Task: estimate the DFT-r2SCAN result for Hf2Ni2InBi (I-42d).
Answer: S_vib at 50 K 21.6 J/(mol K), S_vib at 100 K 73.8 J/(mol K), S_vib at 200 K 157.2 J/(mol K), S_vib at 298 K 213.0 J/(mol K), S_vib at 600 K 314.4 J/(mol K) and S_vib at 1000 K 390.6 J/(mol K)

Task: estimate the DFT-r2SCAN result for cubic TcBe₂₂ (#227).
Answer: S_vib at 50 K 2 J/(mol K), S_vib at 100 K 21 J/(mol K), S_vib at 200 K 115 J/(mol K), S_vib at 298 K 237 J/(mol K), S_vib at 600 K 547 J/(mol K) and S_vib at 1000 K 819 J/(mol K)

Task: estimate the r2SCAN+rVV10 result for triclinic (C₈H₁₄N₂)Br₂ (#2).
Answer: S_vib at 50 K 44 J/(mol K), S_vib at 100 K 107 J/(mol K), S_vib at 200 K 205 J/(mol K), S_vib at 298 K 283 J/(mol K), S_vib at 600 K 489 J/(mol K) and S_vib at 1000 K 710 J/(mol K)

Task: estimate the DFT-r2SCAN result for zinc-blende AlP (#216).
Answer: S_vib at 50 K 1.8 J/(mol K), S_vib at 100 K 8.6 J/(mol K), S_vib at 200 K 25.6 J/(mol K), S_vib at 298 K 40.6 J/(mol K), S_vib at 600 K 71.8 J/(mol K) and S_vib at 1000 K 96.4 J/(mol K)
Experiment gives it a standard entropy of 47.3 J/(mol K) (zincblende, 298.15 K).

Task: estimate the r2SCAN+U result for rhombohedral MgCoF₆ (#148).
Answer: S_vib at 50 K 8.0 J/(mol K), S_vib at 100 K 36.0 J/(mol K), S_vib at 200 K 100.8 J/(mol K), S_vib at 298 K 156.8 J/(mol K), S_vib at 600 K 278.4 J/(mol K) and S_vib at 1000 K 376.0 J/(mol K)

Task: estimate the DFT-r2SCAN result for monoclinic Ba₂LaPaO₆ (#14).
Answer: S_vib at 50 K 33 J/(mol K), S_vib at 100 K 99 J/(mol K), S_vib at 200 K 211 J/(mol K), S_vib at 298 K 293 J/(mol K), S_vib at 600 K 455 J/(mol K) and S_vib at 1000 K 579 J/(mol K)

Q: What does DFT-r2SCAN give for monoclinic Ca₅P₈ (#12)?
A: The S_vib at 50 K is 20 J/(mol K), the S_vib at 100 K is 88 J/(mol K), the S_vib at 200 K is 231 J/(mol K), the S_vib at 298 K is 339 J/(mol K), the S_vib at 600 K is 551 J/(mol K) and the S_vib at 1000 K is 714 J/(mol K).

Q: What does DFT-r2SCAN give for LaInTeO6 (P-31c)?
A: The S_vib at 50 K is 16.2 J/(mol K), the S_vib at 100 K is 52.2 J/(mol K), the S_vib at 200 K is 125.1 J/(mol K), the S_vib at 298 K is 186.3 J/(mol K), the S_vib at 600 K is 321.3 J/(mol K) and the S_vib at 1000 K is 430.2 J/(mol K).

Q: What does r2SCAN+rVV10 give for orthorhombic ordered Ga₀.₅Al₀.₅Cl₂ (#52)?
A: The S_vib at 50 K is 23.4 J/(mol K), the S_vib at 100 K is 52.2 J/(mol K), the S_vib at 200 K is 91.2 J/(mol K), the S_vib at 298 K is 117.6 J/(mol K), the S_vib at 600 K is 167.1 J/(mol K) and the S_vib at 1000 K is 204.9 J/(mol K).

Q: What does r2SCAN+U give for Ba2CoSi2O7 (C2/c)?
A: The S_vib at 50 K is 24 J/(mol K), the S_vib at 100 K is 77 J/(mol K), the S_vib at 200 K is 175 J/(mol K), the S_vib at 298 K is 253 J/(mol K), the S_vib at 600 K is 425 J/(mol K) and the S_vib at 1000 K is 566 J/(mol K).

Q: What does DFT-r2SCAN give for orthorhombic BaEu₂ZnO₅ (#62)?
A: The S_vib at 50 K is 21.6 J/(mol K), the S_vib at 100 K is 72.0 J/(mol K), the S_vib at 200 K is 166.5 J/(mol K), the S_vib at 298 K is 239.4 J/(mol K), the S_vib at 600 K is 384.3 J/(mol K) and the S_vib at 1000 K is 495.9 J/(mol K).

Task: estimate the DFT-r2SCAN result for columbite-type MgV2O6 (Pbcn).
Answer: S_vib at 50 K 3.6 J/(mol K), S_vib at 100 K 23.4 J/(mol K), S_vib at 200 K 81.9 J/(mol K), S_vib at 298 K 137.7 J/(mol K), S_vib at 600 K 267.3 J/(mol K) and S_vib at 1000 K 374.4 J/(mol K)
When MgV2O6 (C2/m) is measured, the standard entropy is 160.7 J/(mol K) (298 K).

Task: estimate the DFT-r2SCAN result for rhombohedral In₆TeO₁₂ (#148).
Answer: S_vib at 50 K 27 J/(mol K), S_vib at 100 K 101 J/(mol K), S_vib at 200 K 255 J/(mol K), S_vib at 298 K 388 J/(mol K), S_vib at 600 K 674 J/(mol K) and S_vib at 1000 K 906 J/(mol K)

Task: estimate the r2SCAN+rVV10 result for orthorhombic CaY₂Se₄ (#74).
Answer: S_vib at 50 K 27.3 J/(mol K), S_vib at 100 K 90.3 J/(mol K), S_vib at 200 K 189.7 J/(mol K), S_vib at 298 K 254.8 J/(mol K), S_vib at 600 K 373.8 J/(mol K) and S_vib at 1000 K 462.7 J/(mol K)

Q: What does DFT-r2SCAN give for monoclinic ScSbO₄ (#14)?
A: The S_vib at 50 K is 3.6 J/(mol K), the S_vib at 100 K is 18.6 J/(mol K), the S_vib at 200 K is 60.0 J/(mol K), the S_vib at 298 K is 99.0 J/(mol K), the S_vib at 600 K is 186.6 J/(mol K) and the S_vib at 1000 K is 258.6 J/(mol K).

Q: What does DFT-r2SCAN give for trigonal Ba₃SrRu₂O₉ (#164)?
A: The S_vib at 50 K is 39 J/(mol K), the S_vib at 100 K is 122 J/(mol K), the S_vib at 200 K is 268 J/(mol K), the S_vib at 298 K is 382 J/(mol K), the S_vib at 600 K is 616 J/(mol K) and the S_vib at 1000 K is 801 J/(mol K).

Task: estimate the DFT-r2SCAN result for Zn2GaPN4 (I-4).
Answer: S_vib at 50 K 4.8 J/(mol K), S_vib at 100 K 26.4 J/(mol K), S_vib at 200 K 76.8 J/(mol K), S_vib at 298 K 123.2 J/(mol K), S_vib at 600 K 232.8 J/(mol K) and S_vib at 1000 K 327.2 J/(mol K)

Q: What does DFT-r2SCAN give for CuAu-I Ga₀.₅Al₀.₅As?
A: The S_vib at 50 K is 5.6 J/(mol K), the S_vib at 100 K is 18.4 J/(mol K), the S_vib at 200 K is 41.6 J/(mol K), the S_vib at 298 K is 58.8 J/(mol K), the S_vib at 600 K is 91.8 J/(mol K) and the S_vib at 1000 K is 117.0 J/(mol K).

Task: estimate the DFT-r2SCAN result for hexagonal Gd₃AlVS₇ (#173).
Answer: S_vib at 50 K 35 J/(mol K), S_vib at 100 K 109 J/(mol K), S_vib at 200 K 248 J/(mol K), S_vib at 298 K 352 J/(mol K), S_vib at 600 K 548 J/(mol K) and S_vib at 1000 K 698 J/(mol K)

Task: estimate the DFT-r2SCAN result for ScO2 (C2/m).
Answer: S_vib at 50 K 0.9 J/(mol K), S_vib at 100 K 6.0 J/(mol K), S_vib at 200 K 24.9 J/(mol K), S_vib at 298 K 44.1 J/(mol K), S_vib at 600 K 87.9 J/(mol K) and S_vib at 1000 K 124.2 J/(mol K)

Task: estimate the DFT-r2SCAN result for tetragonal YCoC (#131).
Answer: S_vib at 50 K 4.8 J/(mol K), S_vib at 100 K 20.1 J/(mol K), S_vib at 200 K 48.9 J/(mol K), S_vib at 298 K 71.1 J/(mol K), S_vib at 600 K 117.0 J/(mol K) and S_vib at 1000 K 153.6 J/(mol K)

Q: What does DFT-r2SCAN give for orthorhombic ZnInAlO₄ (#63)?
A: The S_vib at 50 K is 7.7 J/(mol K), the S_vib at 100 K is 30.8 J/(mol K), the S_vib at 200 K is 82.6 J/(mol K), the S_vib at 298 K is 128.1 J/(mol K), the S_vib at 600 K is 231.0 J/(mol K) and the S_vib at 1000 K is 315.0 J/(mol K).

Task: estimate the DFT-r2SCAN result for orthorhombic YRh₃Si₂ (#74).
Answer: S_vib at 50 K 15.0 J/(mol K), S_vib at 100 K 52.8 J/(mol K), S_vib at 200 K 122.4 J/(mol K), S_vib at 298 K 173.4 J/(mol K), S_vib at 600 K 271.8 J/(mol K) and S_vib at 1000 K 346.8 J/(mol K)

Task: estimate the r2SCAN+rVV10 result for SCl2 (P212121).
Answer: S_vib at 50 K 19.5 J/(mol K), S_vib at 100 K 47.1 J/(mol K), S_vib at 200 K 85.2 J/(mol K), S_vib at 298 K 111.0 J/(mol K), S_vib at 600 K 160.5 J/(mol K) and S_vib at 1000 K 198.0 J/(mol K)